FeGeOTe in P212121
functional: r²SCAN
O 2p electron count per atom (filled states): 5.1
occupied O 2p band centre relative to the VBM: -5.60 eV
Te 5s electron count per atom (filled states): 1.8
occupied Te 5s band centre relative to the VBM: -11.51 eV
Te 5p electron count per atom (filled states): 4.5
occupied Te 5p band centre relative to the VBM: -2.94 eV

Ba3ZnTiWO9 in P63mc, at 300 K
functional: r²SCAN
lattice thermal conductivity κL in the a direction: 2.2 W/mK
lattice thermal conductivity along the b axis: 2.2 W/mK
lattice thermal conductivity along [001]: 2.5 W/mK

(100) filled skutterudite ThRu4P12 surface, 4 P termination above 4 Ru and, on the other side, ThP4 termination above 4 P
functional: r²SCAN
surface energy γ̄ (mean of top and bottom surfaces): 1.45 J/m^2
average isotropic surface stress (positive = tensile): 0.4 N/m

Y2RuAuAl4 in Amm2
functional: r²SCAN
abs. cross section per particle volume (small sphere in water, 400–700 nm): 16 μm²/μm³
abs. cross section per particle volume (small sphere in water, 700–1350 nm): 5.6 μm²/μm³

Ag2CdSiS4 in I-42m
functional: DD-RSH-CAM with spin-orbit coupling
computed Eg^dir − Eg (DD-RSH-CAM): 0.17 eV

Sc2ZnSn2 in P4/mbm
functional: r²SCAN
mean Bader effective charge QB of Sc: 1.43 e
mean Bader effective charge QB of Zn: -0.31 e
mean Bader effective charge QB of Sn: -1.28 e

Cs2CdU3S8 in R3m
functional: r²SCAN+rVV10
E above hull: 43 meV/atom
atomisation energy per atom: 4.84 eV atom⁻¹
ρ: 4.76 g/cc
E_form (SOC): -1.591 eV atom⁻¹

BaCdPH in P63mc
functional: PET-OMat-S+D3(BJ) (machine-learned potential)
Hill-averaged shear modulus GH: 30.60 GPa
aggregate Young's modulus Y (VRH): 75.57 GPa
single-crystal elastic constant C11: 91.03 GPa
single-crystal elastic constant C12: 33.94 GPa
single-crystal elastic constant C13: 27.37 GPa
single-crystal elastic constant C33: 72.11 GPa

InPO2 in R-3m
functional: SevenNet-l3i5 (machine-learned potential)
remark: doubtful: it relaxed to a cell whose proportions differ from the given one's by over 8%
Hill-averaged shear modulus GH: 27.58 GPa
aggregate Young's modulus Y (VRH): 76.08 GPa
single-crystal elastic constant C11: 109.2 GPa
single-crystal elastic constant C12: 65.33 GPa
single-crystal elastic constant C13: 112.5 GPa
single-crystal elastic constant C33: 339.1 GPa

KTl2GaCl6 in P-3m1
functional: r²SCAN+rVV10
volume per atom: 31.4 Å3/atom

amorphous Si24.4La11.2Al1.9O50.6N11.9
functional: r²SCAN+rVV10
remark: a learned potential made the glass; this method failed its lab check; its conductivities tend to be low
Allen-Feldman thermal conductivity at 600 K: 0.872 W/mK

amorphous La2O3, point defect Au_La, mean over sites
functional: HSE
remark: this method failed its lab check; a learned potential made the glass
(+/0) level relative to the valence band maximum: 0.74 eV
(+/0) level's depth below the conduction band minimum: 4.01 eV
(0/-) level relative to the valence band maximum: 2.10 eV
(0/-) level's depth below the conduction band minimum: 2.65 eV
(-/2-) level relative to the valence band maximum: 1.25 eV
(-/2-) level's depth below the conduction band minimum: 3.49 eV